{"compound": "Ni2Ir", "space_group": "Immm", "method": "r2SCAN", "logarithmic volume derivative of the magnetic moment": 1.63, "bulk modulus B [GPa]": 250}
{"compound": "ordered Ba2.5Ca0.5Ga2", "space_group": "C2/m", "method": "r2SCAN", "logarithmic volume derivative of the magnetic moment": 0.97, "bulk modulus B [GPa]": 15.2}
{"compound": "TlV4O10", "space_group": "P-1", "method": "r2SCAN+U", "logarithmic volume derivative of the magnetic moment": 0.12, "bulk modulus B [GPa]": 46.1}
{"compound": "MgTiPdIn", "space_group": "P4mm", "method": "r2SCAN", "logarithmic volume derivative of the magnetic moment": 0.43, "bulk modulus B [GPa]": 85.2}
{"compound": "KMnTe2", "space_group": "I-4m2", "method": "r2SCAN+rVV10", "logarithmic volume derivative of the magnetic moment": 0.33, "bulk modulus B [GPa]": 25.9}
{"compound": "Sc2Zr3Fe2", "space_group": "C2/m", "method": "r2SCAN", "logarithmic volume derivative of the magnetic moment": 2.39, "bulk modulus B [GPa]": 85.9}
{"compound": "MnFeCoAl", "space_group": "F-43m", "method": "r2SCAN", "logarithmic volume derivative of the magnetic moment": 1.59, "bulk modulus B [GPa]": 128}
{"compound": "Sr2NiRh3", "space_group": "R-3m", "method": "r2SCAN", "logarithmic volume derivative of the magnetic moment": 11.0, "bulk modulus B [GPa]": 105}
{"compound": "Mn4FeGe3", "space_group": "P-31m", "method": "r2SCAN", "logarithmic volume derivative of the magnetic moment": 0.81, "bulk modulus B [GPa]": 107}
{"compound": "Bi4Co6O19", "space_group": "R3", "method": "r2SCAN+U", "logarithmic volume derivative of the magnetic moment": 0.21, "bulk modulus B [GPa]": 141}
{"compound": "MgHfCu2", "space_group": "P4/mmm", "method": "r2SCAN", "logarithmic volume derivative of the magnetic moment": -0.68, "bulk modulus B [GPa]": 90.0}
{"compound": "Sc3In5", "space_group": "Cmmm", "method": "r2SCAN", "logarithmic volume derivative of the magnetic moment": -0.52, "bulk modulus B [GPa]": 68.9}